Calculated properties

1. glaserite-type K3ErV2O8 (space group P-3m1, trigonal): r2SCAN EFG Vzz (V) -2.77 ×10²¹ V/m², asymmetry parameter η of the V EFG tensor 0.00, abs(CQ) for V 3.48 MHz, highest-frequency V NQR line 0.746 MHz
2. pyrite-type MnTe2 (space group Pa-3): r2SCAN+rVV10 single-axis rms displacement u_rms (Mn, 0 K) 0.052 Å, single-axis rms displacement u_rms (Te, 0 K) 0.040 Å
3. SrMgLaIn, thin (110)-oriented layer, thickness: approx. 14 Å: PBEsol WF 3.16 eV
4. Ba2Sr3Ca5 (space group C2/c): r2SCAN Ba 5p electron count per atom (filled states) 6.0, occupied Ba 5p band centre relative to EF -14.64 eV
5. ordered Sr0.5Ca3.5Mn3TiO12 (space group Amm2, orthorhombic): r2SCAN+U EFG Vzz (Sr) -4.45 ×10²¹ V/m², asymmetry parameter η of the Sr EFG tensor 0.42, abs(CQ) for Sr 32.8 MHz, highest-frequency Sr NQR line 5.39 MHz, EFG Vzz (Ti) -3.22 ×10²¹ V/m², asymmetry parameter η of the Ti EFG tensor 0.10
6. RuH (space group Fm-3m, cubic), (311)-oriented surface: r2SCAN surface energy γ 1.81 J m⁻²
7. Rb3AuO(110)/Ga2Se3(010): r2SCAN+rVV10 with HSE06 band edges valence band offset ΔEv (positive if lower in Ga2Se3) 1.41 eV, conduction band offset ΔEc (positive if lower in Ga2Se3) 0.33 eV
8. Ga2SiF6 (space group Pnnm, orthorhombic): r2SCAN (remark: without LO-TO splitting) highest-frequency Γ mode without LO–TO splitting 739 cm⁻¹
9. V12Ga3As (space group Pmmm, orthorhombic): r2SCAN theoretical density 6.91 g cm⁻³
10. Ca2Pd3Al (space group R-3m, rhombohedral), (0001)-oriented surface: r2SCAN surface energy γ 1.19 J m⁻²
11. Ru3NiAl4 (space group Cmmm), +0.8% uniaxial strain along [001]: mBEEF mean density of states in a window of roughly ±0.2 eV centred on EF 0.449 states/eV per atom
12. Mn2Zn (space group I4/mmm, tetragonal): r2SCAN resistivity × MFP, worst axis 21.6 ×10⁻¹⁶ Ω m²